DFT results

* tetragonal GaAl2P3 (I-4m2): GGA-PBEsol lowest optical phonon at the zone centre (negative if imaginary) 105.8 cm⁻¹, mean lattice thermal conductivity at 300 K 38.74 W/(m K), lattice thermal conductivity across the c axis at 300 K 43.27 W/(m K), mean lattice thermal conductivity at 300 K with a single isotope of each element 39.53 W/(m K)
* orthorhombic NbMo (Cmme): PET-MAD-S 1.6 (machine-learned potential) lowest optical phonon at the zone centre (negative if imaginary) 86.42 cm⁻¹
* tetragonal Sb2AlP3 (I-4m2): PET-OMat-S (machine-learned potential) lowest optical phonon at the zone centre (negative if imaginary) 21.29 cm⁻¹
* W2Nb3 (Fmmm): r²SCAN lowest optical phonon at the zone centre (negative if imaginary) 71.48 cm⁻¹
* Heusler ZrPd2Al (Fm-3m): GGA-PBEsol lowest optical phonon at the zone centre (negative if imaginary) 70.11 cm⁻¹
* fluorite-type cobalt disilicide (Fm-3m), +1% uniaxial strain parallel to [110]: r²SCAN lowest optical phonon at the zone centre (negative if imaginary) 329.7 cm⁻¹, electron-phonon coupling constant λ 0.390, electrons' mean free path at 300 K 10.92 nm
* 1T-titanium diselenide, ε_biax = -1.2% in the (0001) plane: LDA lowest optical phonon at the zone centre (negative if imaginary) 144.4 cm⁻¹
* AlB2-type vanadium diboride (P6/mmm), +1.5% uniaxial strain parallel to [11-20]: PET-OMAD-S (machine-learned potential) lowest optical phonon at the zone centre (negative if imaginary) 455.9 cm⁻¹
* rhombohedral B2PSb (R3m), ε_biax = +2% in the (0001) plane: rev-vdW-DF2 lowest optical phonon at the zone centre (negative if imaginary) 149.5 cm⁻¹
* Ta2WCN2 (P3m1): SevenNet-0 (machine-learned potential) lowest optical phonon at the zone centre (negative if imaginary) 65.00 cm⁻¹
* hexagonal Sc2In (P63/mmc): GGA-PBEsol lowest optical phonon at the zone centre (negative if imaginary) 68.73 cm⁻¹, resistivity from phonons at 300 K (in the basal plane) 109.8 μΩ cm, resistivity from phonons at 300 K (along c) 36.54 μΩ cm, electron-phonon coupling constant λ 0.380, electrons' mean free path at 300 K 2.447 nm
* VFeBi (F-43m): GGA-PBEsol lowest optical phonon at the zone centre (negative if imaginary) 193.2 cm⁻¹, birefringence (extraordinary less ordinary index) 0.000
* antifluorite K2Se (Fm-3m), at 1 GPa: GGA-PBEsol lowest optical phonon at the zone centre (negative if imaginary) 130.4 cm⁻¹, mean lattice thermal conductivity at 300 K 3.952 W/(m K), mean lattice thermal conductivity at 300 K with a single isotope of each element 4.003 W/(m K)
* B2 PdCu (Pm-3m), -2.4% biaxial strain in the (001) plane: MEAM (force field) lowest optical phonon at the zone centre (negative if imaginary) 168.9 cm⁻¹
* AlB2-type magnesium diboride, pressurized to 5 GPa: WC lowest optical phonon at the zone centre (negative if imaginary) 363.8 cm⁻¹
* tetragonal Ti2PtAl (P4/mmm): MACE-MPA-0 (machine-learned potential) lowest optical phonon at the zone centre (negative if imaginary) 102.0 cm⁻¹
* BAl2P2As (I-4m2): PBE+D3 lowest optical phonon at the zone centre (negative if imaginary) 97.58 cm⁻¹
* tetragonal ScGaAlN3 (I4mm), shear strain of +1.5% between the [110] and [001] directions: GGA-PBEsol lowest optical phonon at the zone centre (negative if imaginary) 136.9 cm⁻¹, mean lattice thermal conductivity at 300 K 5.189 W/(m K), lattice thermal conductivity across the c axis at 300 K 6.111 W/(m K), lattice thermal conductivity along the c axis at 300 K 3.345 W/(m K), mean lattice thermal conductivity at 300 K with a single isotope of each element 5.196 W/(m K)
* SrCd2S3 (Cmmm): WC lowest optical phonon at the zone centre (negative if imaginary) -80.52 cm⁻¹
* hexagonal NbMoCo6 (P-6m2): GGA-PBEsol lowest optical phonon at the zone centre (negative if imaginary) 139.0 cm⁻¹, resistivity from phonons at 300 K (in the basal plane) 16.74 μΩ cm, resistivity from phonons at 300 K (along c) 11.46 μΩ cm, electron-phonon coupling constant λ 0.214, electrons' mean free path at 300 K 8.416 nm
* trigonal RuIrAgTi (P3m1): r²SCAN lowest optical phonon at the zone centre (negative if imaginary) -83.12 cm⁻¹
* rutile-type PdF2 (P42/mnm): GGA-PBEsol lowest optical phonon at the zone centre (negative if imaginary) -42.19 cm⁻¹
* hexagonal Ti (titanium) (P6/mmm): r²SCAN lowest optical phonon at the zone centre (negative if imaginary) 153.7 cm⁻¹, resistivity from phonons at 300 K (in the basal plane) 58.25 μΩ cm, resistivity from phonons at 300 K (along c) 54.92 μΩ cm, electron-phonon coupling constant λ 0.367, electrons' mean free path at 300 K 3.809 nm [experiment: Ti (P63/mmc): electron–phonon coupling constant = 0.38 (by McMillan's formula, from Tc and Debye temperature, mu* = 0.13); Ti (hexagonal, P63/mmc): resistivity = 45.4 μΩ cm (single crystal, in the basal plane, 298 K), resistivity = 48 μΩ cm (single crystal, along c, 298 K)]
* B2 AuZn (Pm-3m), +1% uniaxial strain along [111]: GGA-PBEsol lowest optical phonon at the zone centre (negative if imaginary) 134.5 cm⁻¹
* rhombohedral TaNbMoC2 (R3m): GGA-PBEsol lowest optical phonon at the zone centre (negative if imaginary) 111.9 cm⁻¹, resistivity from phonons at 300 K (in the basal plane) 26.98 μΩ cm, resistivity from phonons at 300 K (along c) 18.62 μΩ cm, electron-phonon coupling constant λ 0.727, electrons' mean free path at 300 K 3.914 nm
* TlLi2Sb (Fm-3m): GGA-PBEsol lowest optical phonon at the zone centre (negative if imaginary) 51.08 cm⁻¹
* cubic NaSbF6 (sodium hexafluoroantimonate(V)) (Fm-3m), pressurized to 5 GPa: GGA-PBEsol lowest optical phonon at the zone centre (negative if imaginary) -88.13 cm⁻¹
* W2AgPt (Pmm2): r²SCAN lowest optical phonon at the zone centre (negative if imaginary) 57.26 cm⁻¹
* rhombohedral ScTlSe2 (R-3m): r²SCAN lowest optical phonon at the zone centre (negative if imaginary) 44.82 cm⁻¹
* tetragonal Pt2CuIn (P4/mmm), same cell size and shape as Pt2CuAl: MACE-MPA-0 (machine-learned potential) lowest optical phonon at the zone centre (negative if imaginary) 99.83 cm⁻¹
* trigonal HfTi2CN2 (P-3m1): GGA-PBEsol lowest optical phonon at the zone centre (negative if imaginary) 133.1 cm⁻¹, resistivity from phonons at 300 K (in the basal plane) 14.36 μΩ cm, resistivity from phonons at 300 K (along c) 22.11 μΩ cm, electron-phonon coupling constant λ 0.532, electrons' mean free path at 300 K 6.073 nm
* cubic TiNiSn (titanium nickel tin) (F-43m), same cell size and shape as HfNiSn: GGA-PBEsol lowest optical phonon at the zone centre (negative if imaginary) 194.6 cm⁻¹